Simulation summary

| Crystal | Symmetry | Theory | Plasma energy ħω_p [eV] | rms Fermi velocity ⟨v_F²⟩^(1/2) [×10⁵ m/s] | Resistivity–mean free path product (ρλ) [×10⁻¹⁶ Ω m²] | Lowest Drude plasma frequency [eV] | ħω_p (max) [eV] | Product of resistivity and electron mean free path along the most favourable axis [×10⁻¹⁶ Ω m²] |
|---|---|---|---|---|---|---|---|---|
| CeW2Si2C | No. 123 | r2SCAN | 2.83 | 3.54 | 23.2 | 2.67 | 2.90 | 21.6 |
| Sc3Al | No. 194 | r2SCAN | 2.70 | 2.67 | 19.5 | 2.63 | 2.82 | 17.6 |